Computed values

| formula | space group | functional | remark | result |
|---|---|---|---|---|
| tetragonal Np₂Pd₂In | P4/mbm | r²SCAN | - | conventional cell volume (10 atoms) 231.0 Å³ |
| NiPdZn10 | C2/m | LDA | - | unit-cell volume 300.4 Å³; number of atoms in the cell 24 |
| orthorhombic Cd₃HgSSeTe₂ | Amm2 | Stillinger-Weber (force field) | - | unit-cell volume 478.2 Å³; number of formula units Z 2; volume per atom 29.89 Å³ |
| cubic KMgCl₃ | - | r²SCAN | - | unit cell volume (Z = 1) 122.5 Å³; volume per atom 24.51 Å³ |
| monoclinic K₄PdPtS₄ | Cm | GGA-PBEsol | - | unit-cell volume (20 atoms) 486.4 Å³ |
| rhombohedral Li₂Ti₃NbO₈ | R3̄m | MACE-MPA-0 (machine-learned potential) | - | unit cell volume (hexagonal axes) 464.7 Å³; number of atoms in the cell 42 |
| hexagonal BaCdOS | P6₃mc | r²SCAN | - | volume of the unit cell 191.2 Å³; number of formula units Z 2 |
| cubic Cs₂TlRhCl₆ | Fm3̄m | rSCAN | - | unit cell volume 1207 Å³; number of formula units Z 4 |
| Ga3AsS3 | Pmm2 | r²SCAN | - | unit-cell volume (7 atoms) 158.0 Å³ |
| monoclinic Bi₂FeGaO₆ | Pc | r2SCAN+U | - | unit cell volume 247.4 Å³; number of formula units Z 2; volume per atom 12.37 Å³ |
| monoclinic CaMgYWO₆ | Cm | HSE06 | - | unit cell volume (Z = 2) 248.9 Å³ |
| rhombohedral Ta₂Co₃Ir | R3̄m | GGA-PBEsol | - | unit cell volume (hexagonal axes) 235.9 Å³; number of formula units Z 3; volume per atom 13.11 Å³ |
| BaCuSnAs2 | C2/m | r2SCAN+rVV10 | - | unit cell volume 499.6 Å³; number of atoms in the cell 20 |
| monoclinic Mg₂HgS₂Se | Cm | r²SCAN | - | unit-cell volume (12 atoms) 298.2 Å³ |
| hexagonal ScPtGa | P6̄m2 | LDA | - | cell volume V (3 atoms) 48.69 Å³; volume per atom 16.23 Å³ |
| orthorhombic Zr₂Fe₂Al | Cmmm | r²SCAN | - | cell volume V 171.1 Å³; number of atoms in the cell 10; volume per atom 17.11 Å³ |
| orthorhombic BaCaZr₂O₆ | Amm2 | rigid-ion Morse (force field) | - | cell volume 288.9 Å³; number of atoms in the cell 20 |
| cubic Ni₇FeO₈ | Fm3̄m | r2SCAN+U | - | unit cell volume (64 atoms) 593.9 Å³ |
| SnC2SiO8 | Immm | GGA-PBEsol | - | cell volume V (24 atoms) 218.7 Å³ |
| hexagonal Sc₃Mg₃Pd₂Au | P6̄2m | r²SCAN | - | volume of the unit cell (9 atoms) 175.7 Å³ |
| tetragonal Ti₅CN₄ | I4/m | r²SCAN | - | volume of the conventional unit cell (20 atoms) 192.0 Å³ |
| rhombohedral Hf₃Ru₄Sb | R3̄m | r²SCAN | - | unit-cell volume (hexagonal axes) 399.3 Å³; number of atoms in the cell 24 |
| tetragonal RbCuTiN₂ | P4̄m2 | MACE-MPA-0 (machine-learned potential) | - | unit cell volume (Z = 1) 85.66 Å³ |
| Nb3RuN4 | P3m1 | MACE-MPA-0 (machine-learned potential) | doubtful: it relaxed to a cell whose proportions differ from the given one's by over 8% | volume of the unit cell 90.89 Å³; number of atoms in the cell 8 |